With PBE+U, we obtain for hexagonal SnMn3Rb2O9 (No. 176) a cell volume of 507.6 Å³ and a number of atoms in the cell of 30. With AM05, we obtain for cubic Ca3GeS (No. 221) a unit cell volume (Z = 1) of 140.2 Å³. With DFT-r2SCAN, we obtain for cubic GaPtFe2 (No. 216) a unit cell volume of 212.2 Å³ and a number of formula units Z of 4. With DFT-r2SCAN, we obtain for tetragonal Ga4PdRh3Ca2 (No. 115) a unit cell volume (10 atoms) of 181.3 Å³ and a volume per atom of 18.13 Å³. With r²SCANh, we obtain for CaGe4O9 (C2) a unit cell volume (28 atoms) of 336.6 Å³. With DFT-HSE06, we obtain for hexagonal Pb3Si3N8 (No. 174) a unit cell volume of 192.3 Å³ and a number of atoms in the cell of 14. Calculations on Ca2CuAlSe4 (I-42m) with DFT-r2SCAN yield a cell volume V (Z = 2) of 445.1 Å³. Calculations on tetragonal RhReZr2 (No. 123) with DFT-r2SCAN yield a cell volume V of 70.82 Å³, a number of atoms in the cell of 4 and a volume per atom of 17.70 Å³. Calculations on L12 Pt3Ag (Pm-3m) with DFT-r2SCAN yield a volume of the conventional unit cell of 62.48 Å³, a number of atoms in the cell of 4 and a volume per atom of 15.62 Å³. With DFT-r2SCAN, we obtain for monoclinic Nb2ScZnN5 (No. 8) a unit-cell volume (18 atoms) of 218.3 Å³. With DFT-PBEsol, we obtain for tetragonal BeCdSe2 (No. 122) a unit-cell volume (Z = 4) of 347.9 Å³ and a volume per atom of 21.74 Å³. Calculations on orthorhombic Bi3Li4 (No. 47) with vdW-DF3-opt2 yield a unit cell volume (14 atoms) of 313.7 Å³. With DFT-PBEsol, we obtain for monoclinic Rh8IrRuV2 (No. 12) a conventional cell volume of 321.0 Å³, a number of atoms in the cell of 24 and a volume per atom of 13.38 Å³. Calculations on Co2Si3 (P-4c2) with MACE-MPA-0 (machine-learned potential) yield a cell volume V of 236.9 Å³ and a number of formula units Z of 4. With SevenNet-l3i5 (machine-learned potential), we obtain for trigonal HgCuO2 (No. 156) (remark: doubtful: it relaxed to a cell whose proportions differ from the given one's by over 8%) a cell volume V of 58.54 Å³, a number of formula units Z of 1 and a volume per atom of 14.63 Å³. Calculations on YbSi (Cmcm) with DFT-PBE yield a cell volume V (Z = 4) of 186.2 Å³.